DFT results

With DFT (r2SCAN), we obtain for HfTi₄NbC₆ (hafnium titanium niobium carbide) [P3m1] a unit cell volume (12 atoms) of 129.2 Å³.
Calculations on In3GaSb4 [P-43m] with DFT-PBEsol yield a volume of the conventional unit cell (8 atoms) of 264.9 Å³ and a volume per atom of 33.11 Å³.
Calculations on NiI₄ (nickel iodide) [C2/m] with r2SCAN+rVV10 yield a conventional cell volume of 334.2 Å³ and a number of formula units Z of 2.
With hybrid DFT (HSE06), we obtain for Pb₄Ca₂Te₃Se₃ [Pmmm] a conventional cell volume (12 atoms) of 377.2 Å³.